Computed values

1. BaNi₂O₃ in I4₁/amd, tetragonal: r2SCAN+U (remark: not an altermagnet) transport spin polarization for the optimal current direction 0.00 %, largest altermagnetic splitting between spin-up and spin-down bands 0.00 eV, average AM spin splitting 0.000 eV
2. BiGdO₃ in R-3, rhombohedral: DFT-r2SCAN (remark: not an altermagnet) transport spin polarization for the optimal current direction 0.00 %, largest altermagnetic splitting between spin-up and spin-down bands 0.00 eV, average AM spin splitting 0.000 eV
3. MnNi₂Y₂ in Cmce, orthorhombic: DFT-r2SCAN (remark: not an altermagnet) transport spin polarization for the optimal current direction 0.00 %, largest altermagnetic splitting between spin-up and spin-down bands 0.00 eV, average AM spin splitting 0.000 eV